crystal, symmetry, theory, remark, result
Y2Zr4Ga3C3, "C2/c, #15", r2SCAN, -, energy above the hull (EAH) 81 meV atom⁻¹; crystal binding energy relative to isolated atoms 6.00 eV/atom; density of states at the Fermi level 0.32 per eV per atom; unenhanced Sommerfeld coefficient γ 9.1 mJ/(mol K²); ρ 6.12 g/cc
Mn3Al2Si3, "P-1, #2", r2SCAN, -, energy above the hull (EAH) 78 meV atom⁻¹; crystal binding energy relative to isolated atoms 4.10 eV/atom; density of states at the Fermi level 0.31 per eV per atom; unenhanced Sommerfeld coefficient γ 5.84 mJ/(mol K²); ρ 4.94 g/cc
Hf2Rh2Cu2InAl, "P-4m2, #115", r2SCAN, -, energy above the hull (EAH) 65 meV atom⁻¹; crystal binding energy relative to isolated atoms 5.26 eV/atom; density of states at the Fermi level 0.55 per eV per atom; unenhanced Sommerfeld coefficient γ 10.40 mJ/(mol K²); ρ 10.91 g/cc; formation energy with SOC -0.589 eV/atom
Zr2Pd9Cu, "P4/mmm, #123", r2SCAN, -, energy above the hull (EAH) 12 meV atom⁻¹; crystal binding energy relative to isolated atoms 4.95 eV/atom; density of states at the Fermi level 0.48 per eV per atom; unenhanced Sommerfeld coefficient γ 13.6 mJ/(mol K²); ρ 10.78 g/cc
Pd6GeSb, P4/mmm, r2SCAN, -, energy above the hull (EAH) 83 meV atom⁻¹; crystal binding energy relative to isolated atoms 4.23 eV/atom; density of states at the Fermi level 0.39 per eV per atom; unenhanced Sommerfeld coefficient γ 7.28 mJ/(mol K²); ρ 11.13 g/cc; formation energy with SOC -0.345 eV/atom
Tl2EuCl8, P2/c, r²SCAN+rVV10, -, energy above the hull (EAH) 68 meV atom⁻¹; crystal binding energy relative to isolated atoms 3.05 eV/atom; density of states at the Fermi level 0.40 per eV per atom; unenhanced Sommerfeld coefficient γ 10.4 mJ/(mol K²); ρ 4.72 g/cc; formation energy with SOC -1.435 eV/atom
Ta3VMo8, Immm, r2SCAN, -, energy above the hull (EAH) 15 meV atom⁻¹; crystal binding energy relative to isolated atoms 6.29 eV/atom; density of states at the Fermi level 0.42 per eV per atom; unenhanced Sommerfeld coefficient γ 11.9 mJ/(mol K²); ρ 11.81 g/cc; formation energy with SOC -0.157 eV/atom
Sr2ScIr4Sn3, "P-4m2, #115", r2SCAN, -, energy above the hull (EAH) 51 meV atom⁻¹; crystal binding energy relative to isolated atoms 5.22 eV/atom; density of states at the Fermi level 0.42 per eV per atom; unenhanced Sommerfeld coefficient γ 9.8 mJ/(mol K²); ρ 10.12 g/cc; formation energy with SOC -0.608 eV/atom
V5Ir4Pt, "P4/mmm, #123", r2SCAN, -, energy above the hull (EAH) 48 meV atom⁻¹; crystal binding energy relative to isolated atoms 6.33 eV/atom; density of states at the Fermi level 0.96 per eV per atom; unenhanced Sommerfeld coefficient γ 22.5 mJ/(mol K²); ρ 14.7 g/cc; formation energy with SOC -0.572 eV/atom
CrNi6Sn, "P4/mmm, #123", r2SCAN, -, energy above the hull (EAH) 30 meV atom⁻¹; crystal binding energy relative to isolated atoms 4.37 eV/atom; density of states at the Fermi level 0.80 per eV per atom; unenhanced Sommerfeld coefficient γ 15.12 mJ/(mol K²); ρ 9.25 g/cc; formation energy with SOC -0.037 eV/atom
YCoAl4, "Pmma, #51", r2SCAN, -, energy above the hull (EAH) 5 meV atom⁻¹; crystal binding energy relative to isolated atoms 4.38 eV/atom; density of states at the Fermi level 0.29 per eV per atom; unenhanced Sommerfeld coefficient γ 4.14 mJ/(mol K²); ρ 4.20 g/cc
Mg2AlSi2, "P4/mbm, #127", r2SCAN, -, energy above the hull (EAH) 124 meV atom⁻¹; crystal binding energy relative to isolated atoms 3.27 eV/atom; density of states at the Fermi level 0.29 per eV per atom; unenhanced Sommerfeld coefficient γ 3.40 mJ/(mol K²); ρ 2.45 g/cc
Y3Zn2In3, "Cmcm, #63", r2SCAN, -, energy above the hull (EAH) 43 meV atom⁻¹; crystal binding energy relative to isolated atoms 3.37 eV/atom; density of states at the Fermi level 0.42 per eV per atom; unenhanced Sommerfeld coefficient γ 8.00 mJ/(mol K²); ρ 6.45 g/cc
PrPdSb2, "P4/nmm, #129", r²SCAN+rVV10, 4f levels left out, energy above the hull (EAH) 0.0 meV atom⁻¹; density of states at the Fermi level 0.62 per eV per atom; unenhanced Sommerfeld coefficient γ 5.80 mJ/(mol K²); ρ 8.19 g/cc; formation energy with SOC -0.945 eV/atom
La4CuGe8, "Pmm2, #25", r2SCAN, -, energy above the hull (EAH) 78 meV atom⁻¹; crystal binding energy relative to isolated atoms 4.56 eV/atom; density of states at the Fermi level 0.38 per eV per atom; unenhanced Sommerfeld coefficient γ 11.7 mJ/(mol K²); ρ 6.52 g/cc
V2MnIr, "F-43m, #216", r2SCAN, -, energy above the hull (EAH) 0.0 meV atom⁻¹; crystal binding energy relative to isolated atoms 5.42 eV/atom; density of states at the Fermi level 0.10 per eV per atom; unenhanced Sommerfeld coefficient γ 0.88 mJ/(mol K²); ρ 10.62 g/cc; formation energy with SOC -0.500 eV/atom